DFT results

1. Al₆AsP₅ (space group P31m, no. 157): PBE volume of the conventional unit cell 255.5 Å³, number of formula units Z 1
2. MgIn₂S₄ (space group Fd3̄m, no. 227): PBE conventional cell volume 1289 Å³, number of atoms in the cell 56, volume per atom 23.02 Å³
3. LaSc₂NbS₆ (space group P2₁/c, no. 14): r2SCAN+rVV10 unit cell volume 1699 Å³, number of atoms in the cell 80, volume per atom 21.24 Å³
4. Ge₂BiInTe₅ (space group Cm, no. 8): LDA unit cell volume 522.8 Å³, number of atoms in the cell 18
5. CaSb₂P (space group P4mm, no. 99): r2SCAN+rVV10 conventional cell volume (Z = 1) 111.6 Å³
6. Nb₂VC₃ (space group Immm, no. 71): PBE unit cell volume 128.6 Å³, number of formula units Z 2, volume per atom 10.72 Å³
7. LiNi₂Cu₃ (space group R3̄m, no. 166): r2SCAN cell volume V (hexagonal axes, 36 atoms) 396.4 Å³
8. Ru₅Si (space group P2/m, no. 10): r2SCAN unit cell volume (6 atoms) 80.52 Å³
9. Pd₂CuAl₃ (space group P3̄m1, no. 164): r2SCAN cell volume (6 atoms) 82.79 Å³
10. Rb₂TlPO₄ (space group Imm2, no. 44): mBEEF unit-cell volume (Z = 2) 315.7 Å³, volume per atom 19.73 Å³
11. Mo₃Ru (space group P4/mmm, no. 123): LDA cell volume (4 atoms) 58.42 Å³, volume per atom 14.61 Å³
12. LiNdCu₂O₄ (space group P4₂/mmc, no. 131): r2SCAN volume of the conventional unit cell (Z = 2) 182.1 Å³